Crystal  Space group  Functional  Result
Pa2MgIr2  P4/mbm, No. 127  r2SCAN  number of 6d electrons per protactinium atom in filled states 3.4; DOS-weighted average of E − EF over occupied Pa 6d states -2.89 eV; number of 5f electrons per protactinium atom in filled states 1.6; DOS-weighted average of E − EF over occupied Pa 5f states -1.59 eV; number of 5d electrons per iridium atom in filled states 7.8; DOS-weighted average of E − EF over occupied Ir 5d states -3.25 eV
Ba2Pd2Ge  Fdd2, No. 43  r2SCAN  number of 5p electrons per barium atom in filled states 6.0; DOS-weighted average of E − EF over occupied Ba 5p states -14.29 eV; number of 4d electrons per palladium atom in filled states 9.5; DOS-weighted average of E − EF over occupied Pd 4d states -3.17 eV; number of 4s electrons per germanium atom in filled states 1.6; DOS-weighted average of E − EF over occupied Ge 4s states -8.64 eV
MgFeAl6Si2O12(BO3)2  Pmc21  r²SCAN+U  number of 3d electrons per iron atom in filled states 6.2; normalized first moment of the occupied Fe 3d projected density of states about the VBM -3.17 eV; number of 3p electrons per aluminum atom in filled states 0.7; normalized first moment of the occupied Al 3p projected density of states about the VBM -6.08 eV; number of 3p electrons per silicon atom in filled states 0.9; normalized first moment of the occupied Si 3p projected density of states about the VBM -6.25 eV
C11H10CdN2O5  P-1, No. 2  r²SCAN+rVV10  number of 2p electrons per nitrogen atom in filled states 3.7; normalized first moment of the occupied N 2p projected density of states about the VBM -5.05 eV; number of 1s electrons per hydrogen atom in filled states 0.6; normalized first moment of the occupied H 1s projected density of states about the VBM -6.41 eV; number of 4d electrons per cadmium atom in filled states 10; normalized first moment of the occupied Cd 4d projected density of states about the VBM -6.38 eV
Zr6PtBi  Pm-3, No. 200  r2SCAN  number of 6p electrons per bismuth atom in filled states 3.5; DOS-weighted average of E − EF over occupied Bi 6p states -3.85 eV
Pd5AgBi  P4/mmm, No. 123  r2SCAN  number of 6p electrons per bismuth atom in filled states 3.0; DOS-weighted average of E − EF over occupied Bi 6p states -3.77 eV
La2Pd2Ge  Immm  r2SCAN  number of 5d electrons per lanthanum atom in filled states 2.1; DOS-weighted average of E − EF over occupied La 5d states -2.47 eV; number of 4f electrons per lanthanum atom in filled states 0.2; DOS-weighted average of E − EF over occupied La 4f states -2.03 eV; number of 4d electrons per palladium atom in filled states 9.2; DOS-weighted average of E − EF over occupied Pd 4d states -3.49 eV
YOs2Si2  I4/mmm  r2SCAN  number of 4d electrons per yttrium atom in filled states 2.0; DOS-weighted average of E − EF over occupied Y 4d states -2.85 eV; number of 5d electrons per osmium atom in filled states 7.3; DOS-weighted average of E − EF over occupied Os 5d states -2.68 eV; number of 3p electrons per silicon atom in filled states 2.8; DOS-weighted average of E − EF over occupied Si 3p states -4.00 eV
KBaAmWO6  F-43m  r2SCAN  number of 5f electrons per americium atom in filled states 6.2; normalized first moment of the occupied Am 5f projected density of states about the VBM -0.86 eV; number of 5d electrons per tungsten atom in filled states 3.0; normalized first moment of the occupied W 5d projected density of states about the VBM -6.06 eV; number of 2p electrons per oxygen atom in filled states 4.9; normalized first moment of the occupied O 2p projected density of states about the VBM -4.09 eV
C14H20CaO2  Fdd2, No. 43  r²SCAN+rVV10  number of 1s electrons per hydrogen atom in filled states 0.7; normalized first moment of the occupied H 1s projected density of states about the VBM -5.86 eV; number of 2p electrons per carbon atom in filled states 2.9; normalized first moment of the occupied C 2p projected density of states about the VBM -4.62 eV; number of 2p electrons per oxygen atom in filled states 4.3; normalized first moment of the occupied O 2p projected density of states about the VBM -5.00 eV
NbRu  Pmma, No. 51  r2SCAN  number of 4d electrons per niobium atom in filled states 4.0; DOS-weighted average of E − EF over occupied Nb 4d states -3.03 eV; number of 4d electrons per ruthenium atom in filled states 7.2; DOS-weighted average of E − EF over occupied Ru 4d states -3.03 eV
RbCaCdBr5  C2/c, No. 15  r²SCAN+rVV10  number of 4p electrons per rubidium atom in filled states 6.0; normalized first moment of the occupied Rb 4p projected density of states about the VBM -8.93 eV; number of 4d electrons per cadmium atom in filled states 10; normalized first moment of the occupied Cd 4d projected density of states about the VBM -6.95 eV; number of 4p electrons per bromine atom in filled states 5.7; normalized first moment of the occupied Br 4p projected density of states about the VBM -1.04 eV
In3(PO4)2  I-43d, No. 220  r2SCAN  number of 2p electrons per oxygen atom in filled states 5.0; normalized first moment of the occupied O 2p projected density of states about the VBM -3.47 eV
BaLa2F8  P4/mmm  r2SCAN  number of 5p electrons per barium atom in filled states 5.9; normalized first moment of the occupied Ba 5p projected density of states about the VBM -8.37 eV; number of 5d electrons per lanthanum atom in filled states 0.9; normalized first moment of the occupied La 5d projected density of states about the VBM -1.86 eV; number of 4f electrons per lanthanum atom in filled states 0.2; normalized first moment of the occupied La 4f projected density of states about the VBM -0.98 eV
MoPd6In  P4/mmm, No. 123  r2SCAN  number of 4d electrons per molybdenum atom in filled states 5.0; DOS-weighted average of E − EF over occupied Mo 4d states -3.01 eV; number of 4d electrons per palladium atom in filled states 9.3; DOS-weighted average of E − EF over occupied Pd 4d states -3.24 eV; number of 5s electrons per indium atom in filled states 1.2; DOS-weighted average of E − EF over occupied In 5s states -6.13 eV
ScPt2ZnGa2  P-3m1, No. 164  r2SCAN  number of 3d electrons per scandium atom in filled states 1.9; DOS-weighted average of E − EF over occupied Sc 3d states -2.60 eV; number of 5d electrons per platinum atom in filled states 9.0; DOS-weighted average of E − EF over occupied Pt 5d states -3.85 eV; number of 3d electrons per zinc atom in filled states 10; DOS-weighted average of E − EF over occupied Zn 3d states -7.83 eV
TaCoGe  F-43m, No. 216  r2SCAN  number of 5d electrons per tantalum atom in filled states 3.9; normalized first moment of the occupied Ta 5d projected density of states about the VBM -2.14 eV; number of 3d electrons per cobalt atom in filled states 7.9; normalized first moment of the occupied Co 3d projected density of states about the VBM -1.65 eV; number of 4s electrons per germanium atom in filled states 1.3; normalized first moment of the occupied Ge 4s projected density of states about the VBM -8.94 eV
KSnCl2F  P21/m, No. 11  r²SCAN+rVV10  number of 3p electrons per chlorine atom in filled states 5.5; normalized first moment of the occupied Cl 3p projected density of states about the VBM -2.39 eV; number of 2p electrons per fluorine atom in filled states 5.6; normalized first moment of the occupied F 2p projected density of states about the VBM -4.02 eV
Cr3MnPd12  P4/mmm, No. 123  r2SCAN  number of 3d electrons per chromium atom in filled states 4.8; DOS-weighted average of E − EF over occupied Cr 3d states -1.84 eV; number of 3d electrons per manganese atom in filled states 5.4; DOS-weighted average of E − EF over occupied Mn 3d states -3.22 eV; number of 4d electrons per palladium atom in filled states 9.3; DOS-weighted average of E − EF over occupied Pd 4d states -2.77 eV
NaCeRhH6  F-43m  r2SCAN  number of 1s electrons per hydrogen atom in filled states 1.2; DOS-weighted average of E − EF over occupied H 1s states -5.66 eV
In2SnGeBr6  P4mm, No. 99  r²SCAN+rVV10  number of 5s electrons per indium atom in filled states 2.0; normalized first moment of the occupied In 5s projected density of states about the VBM -4.16 eV; number of 5p electrons per indium atom in filled states 0.7; number of 5s electrons per tin atom in filled states 1.9; normalized first moment of the occupied Sn 5s projected density of states about the VBM -6.28 eV; number of 5p electrons per tin atom in filled states 1.6
Ti2Nb3B6  Cmmm, No. 65  r2SCAN  number of 3d electrons per titanium atom in filled states 2.8; DOS-weighted average of E − EF over occupied Ti 3d states -2.11 eV; number of 4d electrons per niobium atom in filled states 4.1; DOS-weighted average of E − EF over occupied Nb 4d states -3.06 eV; number of 2p electrons per boron atom in filled states 2.5; DOS-weighted average of E − EF over occupied B 2p states -4.37 eV
As2TeSe2  R3m, No. 160  r²SCAN+rVV10  number of 4s electrons per arsenic atom in filled states 1.9; normalized first moment of the occupied As 4s projected density of states about the VBM -10.47 eV; number of 4p electrons per arsenic atom in filled states 2.8; number of 5s electrons per tellurium atom in filled states 1.9; normalized first moment of the occupied Te 5s projected density of states about the VBM -11.17 eV; number of 5p electrons per tellurium atom in filled states 4.0
CaPtGa3  Cmcm, No. 63  r2SCAN  number of 5d electrons per platinum atom in filled states 9.1; DOS-weighted average of E − EF over occupied Pt 5d states -3.70 eV; number of 4s electrons per gallium atom in filled states 1.1; DOS-weighted average of E − EF over occupied Ga 4s states -6.61 eV; number of 4p electrons per gallium atom in filled states 2.3; DOS-weighted average of E − EF over occupied Ga 4p states -3.48 eV
Sc6RuPd5  Cmmm, No. 65  r2SCAN  number of 3d electrons per scandium atom in filled states 1.7; DOS-weighted average of E − EF over occupied Sc 3d states -2.47 eV; number of 4d electrons per ruthenium atom in filled states 7.6; DOS-weighted average of E − EF over occupied Ru 4d states -2.20 eV; number of 4d electrons per palladium atom in filled states 9.3; DOS-weighted average of E − EF over occupied Pd 4d states -3.78 eV
ZrTaNb2  P4/mmm, No. 123  r2SCAN  number of 4d electrons per zirconium atom in filled states 3.1; DOS-weighted average of E − EF over occupied Zr 4d states -1.42 eV; number of 5d electrons per tantalum atom in filled states 4.0; DOS-weighted average of E − EF over occupied Ta 5d states -1.75 eV; number of 4d electrons per niobium atom in filled states 4.3; DOS-weighted average of E − EF over occupied Nb 4d states -1.63 eV
γ1-Cr5Al8  I-43m  r2SCAN  number of 3d electrons per chromium atom in filled states 5.2; DOS-weighted average of E − EF over occupied Cr 3d states -2.31 eV; number of 3p electrons per aluminum atom in filled states 2.3; DOS-weighted average of E − EF over occupied Al 3p states -3.97 eV
Er7C2NI12  P-1, No. 2  r²SCAN+rVV10  number of 5p electrons per iodine atom in filled states 5.3; normalized first moment of the occupied I 5p projected density of states about the VBM -2.67 eV
NaLa2CoO6  P21/c, No. 14  r²SCAN+U  number of 2p electrons per oxygen atom in filled states 4.8; normalized first moment of the occupied O 2p projected density of states about the VBM -1.82 eV
Sc3Te4  R3m  r²SCAN+rVV10  number of 3d electrons per scandium atom in filled states 1.8; DOS-weighted average of E − EF over occupied Sc 3d states -2.95 eV; number of 5s electrons per tellurium atom in filled states 1.8; DOS-weighted average of E − EF over occupied Te 5s states -11.85 eV; number of 5p electrons per tellurium atom in filled states 4.6; DOS-weighted average of E − EF over occupied Te 5p states -3.47 eV
HfTaAs  Pnma, No. 62  r2SCAN  number of 5d electrons per hafnium atom in filled states 3.2; DOS-weighted average of E − EF over occupied Hf 5d states -2.91 eV; number of 5d electrons per tantalum atom in filled states 4.2; DOS-weighted average of E − EF over occupied Ta 5d states -2.78 eV; number of 4s electrons per arsenic atom in filled states 1.4; DOS-weighted average of E − EF over occupied As 4s states -12.96 eV
C16H12K2O6  P21/c, No. 14  r²SCAN+rVV10  number of 3p electrons per potassium atom in filled states 6.0; normalized first moment of the occupied K 3p projected density of states about the VBM -11.33 eV; number of 1s electrons per hydrogen atom in filled states 0.7; normalized first moment of the occupied H 1s projected density of states about the VBM -5.73 eV; number of 2p electrons per carbon atom in filled states 2.7; normalized first moment of the occupied C 2p projected density of states about the VBM -4.87 eV